First-principles data

r²SCAN predicts that La2Ga3Al in Fmmm has a nearest neighbours (Ga–Ga) of 2.49 Å, a nearest neighbours (Ga–Al) of 2.50 Å, a nearest neighbours (La–Ga) of 3.34 Å and a nearest neighbours (La–Al) of 3.36 Å.

r²SCAN gives D022 titanium trialuminide a nearest neighbours (Al–Al) of 2.70 Å and a nearest neighbours (Ti–Al) of 2.70 Å.

r²SCAN predicts that LiAg2NpSe4 in P2/m has a nearest neighbours (Ag–Se) of 2.69 Å, a nearest neighbours (Np–Se) of 2.74 Å and a nearest neighbours (Li–Se) of 2.79 Å.

r2SCAN+U gives CuMnO2 in C2/m a nearest neighbours (Cu–O) of 1.82 Å and a nearest neighbours (Mn–O) of 1.94 Å.

r²SCAN predicts that Ta5Ru3 in Cmmm has a nearest neighbours (Ta–Ru) of 2.72 Å and a nearest neighbours (Ta–Ta) of 2.76 Å.

r²SCAN predicts that Sc2CoAu in P4/mmm has a nearest neighbours (Sc–Au) of 2.85 Å and a nearest neighbours (Sc–Co) of 2.85 Å.

r2SCAN+U predicts that CuHg2NiF8 in P-1 has a nearest neighbours (Cu–F) of 1.90 Å, a nearest neighbours (Ni–F) of 1.96 Å and a nearest neighbours (Hg–F) of 2.25 Å.

r²SCAN predicts that CrMn4Ru in C2 has a nearest neighbours (Mn–Mn) of 2.42 Å, a nearest neighbours (Cr–Mn) of 2.61 Å and a nearest neighbours (Mn–Ru) of 2.63 Å.

r2SCAN+rVV10 predicts that C18H19BrO2 in P21 has a nearest neighbours (C–H) of 1.08 Å, a nearest neighbours (C–O) of 1.21 Å, a nearest neighbours (C–C) of 1.34 Å and a nearest neighbours (C–Br) of 1.96 Å.

r2SCAN+rVV10 gives TiNbTe4 in P2/m a nearest neighbours (Ti–Te) of 2.76 Å and a nearest neighbours (Nb–Te) of 2.79 Å.

r2SCAN+rVV10 predicts that Rb2MnZr2Se6 in C2/m has a nearest neighbours (Zr–Se) of 2.70 Å, a nearest neighbours (Mn–Se) of 2.72 Å and a nearest neighbours (Rb–Se) of 3.38 Å.

r²SCAN gives Y3AgAl3Si2 in P-62m a nearest neighbours (Al–Si) of 2.69 Å, a nearest neighbours (Ag–Al) of 2.73 Å and a nearest neighbours (Y–Ag) of 2.90 Å.

r²SCAN gives LiAgHgCl4 in Imma a nearest neighbours (Hg–Cl) of 2.53 Å, a nearest neighbours (Li–Cl) of 2.57 Å and a nearest neighbours (Ag–Cl) of 2.71 Å.

r²SCAN predicts that LiGdCl4 in I41/a has a nearest neighbours (Li–Cl) of 2.38 Å and a nearest neighbours (Gd–Cl) of 2.76 Å.

r²SCAN gives BaIn2Sn in P21/m a nearest neighbours (In–In) of 2.83 Å, a nearest neighbours (In–Sn) of 2.89 Å and a nearest neighbours (Ba–In) of 3.57 Å.

r2SCAN+U gives Na2Ni(CO3)(SO4) in P21/m a nearest neighbours (C–O) of 1.25 Å, a nearest neighbours (S–O) of 1.47 Å, a nearest neighbours (Ni–O) of 2.02 Å and a nearest neighbours (Na–O) of 2.23 Å.

r²SCAN predicts that CaTa2Al4 in I4/mmm has a nearest neighbours (Ta–Ta) of 2.72 Å, a nearest neighbours (Al–Al) of 2.76 Å and a nearest neighbours (Ca–Al) of 2.95 Å.

r2SCAN+rVV10 gives C5H3N3O5 in Pna21 a nearest neighbours (H–N) of 1.03 Å, a nearest neighbours (C–H) of 1.08 Å, a nearest neighbours (O–N) of 1.22 Å, a nearest neighbours (C–O) of 1.23 Å and a nearest neighbours (C–C) of 1.37 Å.

r²SCAN predicts that SrMnTa2N4 in Cmcm has a nearest neighbours (Mn–N) of 1.92 Å, a nearest neighbours (Ta–N) of 2.02 Å and a nearest neighbours (Sr–N) of 2.47 Å.

r²SCAN predicts that Sc3Ru4Sn in R-3m has a nearest neighbours (Sc–Ru) of 2.72 Å and a nearest neighbours (Ru–Sn) of 2.73 Å.

r²SCAN gives CaCu6Sb4 in P-6 a nearest neighbours (Cu–Cu) of 2.58 Å, a nearest neighbours (Cu–Sb) of 2.64 Å and a nearest neighbours (Ca–Sb) of 3.24 Å.

r2SCAN+rVV10 predicts that Rb5BiO4F2 in Amm2 has a nearest neighbours (Bi–O) of 2.00 Å, a nearest neighbours (Rb–O) of 2.70 Å and a nearest neighbours (Rb–F) of 2.73 Å.

r²SCAN predicts that KNaTl2O2 in Cm has a nearest neighbours (Na–O) of 2.35 Å, a nearest neighbours (Tl–O) of 2.35 Å and a nearest neighbours (K–O) of 2.64 Å.

r2SCAN+U+rVV10 predicts that SrCa2VCl8 in P2/m has a nearest neighbours (V–Cl) of 2.51 Å, a nearest neighbours (Ca–Cl) of 2.73 Å and a nearest neighbours (Sr–Cl) of 2.83 Å.

r2SCAN+U predicts that LiLa2Fe2Po2O12 in P3 has a nearest neighbours (Fe–O) of 1.96 Å, a nearest neighbours (Li–O) of 2.00 Å, a nearest neighbours (Po–O) of 2.03 Å and a nearest neighbours (La–O) of 2.39 Å.

r²SCAN gives SrY2PtO5 in P4/mbm a nearest neighbours (Pt–O) of 1.99 Å, a nearest neighbours (Y–O) of 2.20 Å and a nearest neighbours (Sr–O) of 2.91 Å.

r²SCAN predicts that Sn3SbAs4 in Cmmm has a nearest neighbours (Sb–As) of 2.88 Å and a nearest neighbours (Sn–As) of 2.88 Å.

r²SCAN gives Ca3SeS2 in Immm a nearest neighbours (Ca–S) of 2.84 Å and a nearest neighbours (Ca–Se) of 2.89 Å.

r²SCAN predicts that MgAu3Sn in Pmmn has a nearest neighbours (Mg–Au) of 2.71 Å, a nearest neighbours (Au–Au) of 2.74 Å and a nearest neighbours (Au–Sn) of 2.85 Å.

r²SCAN predicts that TiPt6Sn in P4/mmm has a nearest neighbours (Pt–Pt) of 2.75 Å, a nearest neighbours (Ti–Pt) of 2.75 Å and a nearest neighbours (Pt–Sn) of 2.81 Å.

r²SCAN predicts that Ba5In2Al2IrO13Cl in P63/mmc has a nearest neighbours (Al–O) of 1.72 Å, a nearest neighbours (Ir–O) of 1.98 Å, a nearest neighbours (In–O) of 2.07 Å, a nearest neighbours (Ba–O) of 2.78 Å and a nearest neighbours (Ba–Cl) of 3.01 Å.

r²SCAN predicts that Sc4ZnC2Bi in P-6m2 has a nearest neighbours (Sc–C) of 2.28 Å, a nearest neighbours (Sc–Zn) of 2.98 Å and a nearest neighbours (Sc–Bi) of 3.19 Å.